Simulation summary

[r²SCAN] Nb₂Co₇ [#69]: d ln μ/d ln V of the magnetic moment μ = 1.32, bulk modulus B = 198 GPa
[r²SCAN+rVV10 shifted to the HSE06 gap] Cs₂PuBr₄Cl₂ [#12]: calculated excess of the optical onset over the energy gap = 0.03 eV, photon energy hν at the 10 per micron onset of direct absorption = 3.45 eV, α at 589 nm (direct transitions only) = 0.00 per μm, ideal PCE at 0.5 μm absorber thickness (direct transitions only) = 11.7 %
[r²SCAN+rVV10] C₁₃H₁₅Cl₂NO [#4]: mean Bader basin volume V_Bader of C = 9.5 Å^3, mean Bader basin volume V_Bader of H = 6.2 Å^3, mean Bader basin volume V_Bader of O = 17.9 Å^3, mean Bader basin volume V_Bader of N = 13.4 Å^3, mean Bader basin volume V_Bader of Cl = 28.7 Å^3
[HSE] VZn₃ [#225]: lowest zone-center optical phonon frequency (negative if imaginary) = 154.5 cm^-1
[r²SCAN] ScBiO₃ [#9], ε_biax = +1.5% in the (001) plane (remark: without LO-TO splitting): highest-frequency Γ mode without LO–TO splitting = 651 cm^-1
[r²SCAN+rVV10] Na(110) deposited on rock salt-structured TaN(001): Young's contact angle = 0 deg, equilibrium interfacial distance d_0 = 2.36 Å
[r²SCAN+D3(BJ)+SOC] O [R-3m], at 1.5 GPa: calculated band gap = 1.80 eV
[r²SCAN+rVV10] CsSm₂Ag₃Te₅ [#63], evaluated at temperature T = 300 K: lattice thermal conductivity κ_L in the a direction = 0.98 W m⁻¹ K⁻¹, lattice thermal conductivity along the b axis = 0.58 W m⁻¹ K⁻¹, c-axis phonon thermal conductivity k_ph = 0.71 W m⁻¹ K⁻¹